According to r2SCAN, ScTi₂Mn in F4̄3m, No. 216 has a cell volume V (Z = 4) of 295.7 Å³.
At the PBE level, SnHf₃C₂Ge₂ in P3m1, No. 156 shows a volume of the unit cell of 162.1 Å³ and a number of atoms in the cell of 8.
At the r2SCAN level, Lu5HfN6 in C2/m shows a unit cell volume of 310.8 Å³ and a number of atoms in the cell of 24.
At the r²SCAN+rVV10 level, C12H16FNO4 in P-1 shows a cell volume V of 569.8 Å³ and a number of atoms in the cell of 68.
At the r2SCAN level, Ir₂MoIn in P4/mmm, No. 123 shows a unit cell volume of 63.00 Å³ and a number of atoms in the cell of 4.
According to HSE06+D3, Pb₂Bi₂Te₂Se₂S in P3̄m1, No. 164 has a unit cell volume of 259.2 Å³ and a number of atoms in the cell of 9.
According to PBEsol, Fe₃Mn in P4/mmm, No. 123 has a unit cell volume of 42.89 Å³ and a number of atoms in the cell of 4.
At the r2SCAN level, MoAl₅ in P6₃22, No. 182 shows a volume of the conventional unit cell (Z = 2) of 181.6 Å³.
According to r²SCAN+U, FeP₂O₇ in C2, No. 5 has a unit cell volume of 230.8 Å³ and a number of formula units Z of 2.
According to PBE+D3(BJ)-ATM, AlGaSb2 in P-4m2 has a conventional cell volume of 116.1 Å³ and a number of atoms in the cell of 4.
According to HSE06, In₃GaP₂As₂ in Amm2, No. 38 has a cell volume V of 410.1 Å³ and a number of formula units Z of 2.
At the PBE level, AuNi₂Sn in Fm3̄m, No. 225 shows a unit-cell volume of 238.3 Å³ and a number of formula units Z of 4.
According to r2SCAN, LaNi₂Ge₂ in I4/mmm, No. 139 has a unit cell volume of 173.3 Å³, a number of atoms in the cell of 10 and a volume per atom of 17.33 Å³.
According to GFN1-xTB (tight binding), rock-salt InN in Fm3̄m, No. 225 has a cell volume (8 atoms) of 114.9 Å³.
At the PBEsol level, ScMoB₂ in Amm2, No. 38 shows a unit cell volume (8 atoms) of 89.31 Å³.
According to SevenNet-l3i5 (machine-learned potential), Sr₃CaAu₂O₄Cl₂ in Pm, No. 6 has a conventional cell volume of 262.2 Å³ and a number of atoms in the cell of 12.
At the r2SCAN level, Nb4Ni in Fmmm shows a volume of the conventional unit cell of 329.2 Å³ and a number of formula units Z of 4.
According to r²SCAN+rVV10, Sc2RhGa3 in P63/mmc has a volume of the unit cell of 197.5 Å³ and a number of formula units Z of 2.
At the r2SCAN level, Ni₂RhP in Cmcm, No. 63 shows a volume of the conventional unit cell of 184.2 Å³ and a number of formula units Z of 4.
At the PBEsol level, HgMgTe₂ in R3m, No. 160 shows a cell volume V (hexagonal axes) of 406.9 Å³, a number of formula units Z of 3 and a volume per atom of 33.91 Å³.
At the r2SCAN level, Ta₂Pd₆Pt in C2/m, No. 12 shows a volume of the conventional unit cell (Z = 2) of 276.5 Å³ and a volume per atom of 15.36 Å³.
According to r2SCAN, LiGe₂N₃ in Cmc2₁, No. 36 has a unit cell volume (24 atoms) of 265.4 Å³ and a volume per atom of 11.06 Å³.
At the PBEsol level, fluorite-type MgF2 in Fm-3m shows a unit-cell volume (12 atoms) of 119.9 Å³.
At the LDA level, CaMgSe₂ in C2/m, No. 12 shows a cell volume V of 425.3 Å³ and a number of atoms in the cell of 16.